DFT results

When intermetallic Co₂Ni₁₁In₉ [#12] is calculated with PBE, the unit cell volume is 657.4 Å³ and the number of atoms in the cell is 44.
When Mg3HgZn2O6 [Cm] is calculated with PBEsol, the unit cell volume is 304.4 Å³, the number of formula units Z is 2 and the volume per atom is 12.69 Å³.
When Li4ZnCuAl2 [Cmmm] is calculated with PBEsol, the volume of the conventional unit cell is 231.9 Å³ and the number of formula units Z is 2.
When intermetallic MnFe₂Ni₂ [#123] is calculated with PBE (remark: doubtful), the conventional cell volume is 112.3 Å³ and the number of formula units Z is 2.
We ran r2SCAN on GaSn₂As (gallium tin arsenide) [#122] and found that its unit cell volume is 466.2 Å³ and its number of formula units Z is 4.
When B1 SrTe is calculated with revPBE, the unit-cell volume is 314.2 Å³, the number of atoms in the cell is 8 and the volume per atom is 39.28 Å³.
We ran PBE on InBNP [#156] and found that its volume of the unit cell (Z = 1) is 56.34 Å³.
We ran r2SCAN on Y3Co4 [Immm] and found that its unit cell volume is 270.8 Å³ and its number of atoms in the cell is 14.
We ran PBE on Hg3Zn5Se8 [P3m1] and found that its volume of the unit cell (16 atoms) is 418.7 Å³ and its volume per atom is 26.17 Å³.
When Mg3FeO4 [I4/mmm] is calculated with r2SCAN+U, the unit-cell volume (16 atoms) is 153.1 Å³.
We ran HSEsol on NaMoS₂ (sodium molybdenum sulfide) [#2] and found that its unit-cell volume is 268.2 Å³ and its number of atoms in the cell is 16.
When Ac₃AlTe₆ (actinium aluminum telluride) [#18] is calculated with r2SCAN, the unit-cell volume is 1431 Å³, the number of atoms in the cell is 40 and the volume per atom is 35.77 Å³.
We ran PBEsol on Nb₂OC [#44] and found that its conventional cell volume is 88.39 Å³ and its number of atoms in the cell is 8.
We ran PET-OMAD-S (machine-learned potential) on KSrSb [P63/mmc] and found that its unit cell volume is 203.3 Å³ and its number of formula units Z is 2.
When Mg₂SSe [#156] is calculated with LDA+U, the cell volume V is 94.14 Å³ and the number of formula units Z is 1.
We ran LDA on Cd₂MgSeTe₂ [#44] and found that its unit cell volume is 363.2 Å³ and its number of formula units Z is 2.